First-principles data

Calculations on BaZnInBi2 [C2/m] with r2SCAN+rVV10 yield an absorption of a small sphere in water (400 to 700 nm) of 12 μm²/μm³ and an absorption of a small sphere in water (700 to 1350 nm) of 3.9 μm²/μm³.
With r²SCAN, we obtain for MgTi2Pd9 [P4/mmm] an absorption of a small sphere in water (400 to 700 nm) of 9.3 μm²/μm³ and an absorption of a small sphere in water (700 to 1350 nm) of 2.3 μm²/μm³.